Formula, Symmetry, Case, Method, Result
Sr3PBr3, Pm-3m, -, r2SCAN+D3(BJ)-ATM, lowest zone-center optical phonon frequency (negative if imaginary) 31.20 cm⁻¹; one-third of the trace of the high-frequency dielectric tensor 4.197; long-wavelength refractive index n_∞ averaged over polarisation directions 2.049; birefringence (n_e − n_o) 0.000
NiAl3, C2/m, -1% uniaxial strain along [100], r2SCAN meta-GGA, lowest zone-center optical phonon frequency (negative if imaginary) 120.5 cm⁻¹
ordered Hg0.25Mg0.75S0.5Se0.5, Pmm2, -, DFT (PBEsol), lowest zone-center optical phonon frequency (negative if imaginary) 30.71 cm⁻¹; one-third of the trace of the high-frequency dielectric tensor 5.614; long-wavelength refractive index n_∞ averaged over polarisation directions 2.369
HgCs2GeSe4, I-42m, -2.4% uniaxial strain parallel to [110], r2SCAN meta-GGA, lowest zone-center optical phonon frequency (negative if imaginary) 33.39 cm⁻¹; one-third of the trace of the high-frequency dielectric tensor 5.117; long-wavelength refractive index n_∞ averaged over polarisation directions 2.262
SnHfS3Te, P3m1, lattice fixed to that of TiSnS3Te, rVV10, lowest zone-center optical phonon frequency (negative if imaginary) 13.56 cm⁻¹
GaPdCaSr, Amm2, -, DFT (PBEsol), lowest zone-center optical phonon frequency (negative if imaginary) 80.89 cm⁻¹; electron-phonon coupling strength λ 0.327; conduction-electron mean free path at 300 K 7.720 nm
Pt8VNb, Cmmm, lattice fixed to that of NbVAu8, r2SCAN meta-GGA, lowest zone-center optical phonon frequency (negative if imaginary) 28.71 cm⁻¹
AlCu, Pm-3m, under biaxial strain of +2.4% in the (001) plane, DFT (PBEsol), lowest zone-center optical phonon frequency (negative if imaginary) 247.3 cm⁻¹
La3SbBiAs, C2/c, -, PET-MAD-S 1.6 (machine-learned potential), lowest zone-center optical phonon frequency (negative if imaginary) 63.05 cm⁻¹
Be2MgSeS2, Cc, +1.2% uniaxial strain parallel to [001], DFT (PBEsol), lowest zone-center optical phonon frequency (negative if imaginary) 87.49 cm⁻¹
ordered In0.5Ga2.5BAs4, R3m, -, DFT (PBEsol), lowest zone-center optical phonon frequency (negative if imaginary) 30.35 cm⁻¹
TiTaSi, P4/nmm, -, PET-OMAD-S (machine-learned potential), lowest zone-center optical phonon frequency (negative if imaginary) 141.3 cm⁻¹
NiPt7, Fm-3m, under biaxial strain of -1% in the (001) plane, r2SCAN meta-GGA, lowest zone-center optical phonon frequency (negative if imaginary) 76.86 cm⁻¹
TiTa2Si3C6, P3m1, -, DFT (PBEsol), lowest zone-center optical phonon frequency (negative if imaginary) 45.96 cm⁻¹
Mg2OS, Pmmn, under 6 GPa, r2SCAN meta-GGA, lowest zone-center optical phonon frequency (negative if imaginary) 132.8 cm⁻¹; lattice thermal conductivity (κ_xx + κ_yy + κ_zz)/3 at 300 K 13.43 W/(m·K); Tr(κ_L)/3 at 300 K with zero isotopic mass variance 14.05 W/(m·K)
NbS2F2, P-1, under 1 GPa, rVV10, lowest zone-center optical phonon frequency (negative if imaginary) 118.8 cm⁻¹
Rh2BaGeAs, I4mm, under biaxial strain of +3% in the (001) plane, MACE-MPA-0 (machine-learned potential), lowest zone-center optical phonon frequency (negative if imaginary) 62.54 cm⁻¹
RhMoZrHf, P4mm, under 9 GPa, HSE06 hybrid DFT, lowest zone-center optical phonon frequency (negative if imaginary) 93.94 cm⁻¹
Ga2AgGe, P4/mmm, -, DFT (PBEsol), lowest zone-center optical phonon frequency (negative if imaginary) 27.44 cm⁻¹
LuCsSSe, R3m, -, PET-OMAD-S (machine-learned potential), lowest zone-center optical phonon frequency (negative if imaginary) 55.69 cm⁻¹; lattice thermal conductivity (κ_xx + κ_yy + κ_zz)/3 at 300 K 2.536 W/(m·K); κ_ph(300 K) perpendicular to the c axis 2.815 W/(m·K); c-axis lattice thermal conductivity at 300 K 1.979 W/(m·K); Tr(κ_L)/3 at 300 K with zero isotopic mass variance 2.542 W/(m·K)
SnZn2Ba2As, P-6m2, -, DFT (PBEsol), lowest zone-center optical phonon frequency (negative if imaginary) 37.33 cm⁻¹
Pt2Sc3Mg3, P-62m, -, PET-OMat-S (machine-learned potential), lowest zone-center optical phonon frequency (negative if imaginary) 81.43 cm⁻¹
Si2SnGe, Cc, +2% uniaxial strain along [001], GFN1-xTB (tight binding), lowest zone-center optical phonon frequency (negative if imaginary) 46.73 cm⁻¹
GaIn2Cd3P3Se3, Cm, under biaxial strain of -0.8% in the (010) plane, r2SCAN meta-GGA, lowest zone-center optical phonon frequency (negative if imaginary) 43.94 cm⁻¹